First-principles data

| Formula | Space group | Method | Result |
|---|---|---|---|
| Cr2Fe5SiB2 | #127 | DFT-r2SCAN | volume 10 Å³/atom |
| Lu2AuCu | Pmc21 | r2SCAN+D3(BJ) | energy of formation -0.6 eV/atom |
| potassium hexafluororhenate(IV) (K2ReF6) | #164 | DFT-r2SCAN | mean electron mass 24.00 m_e |
| Ca3Ag8Al | R3m | DFT-r2SCAN | colour CIELAB (L*) 87; colour CIELAB (a*) 0.00; colour CIELAB (b*) 8; colour CIELAB (C*) 8 |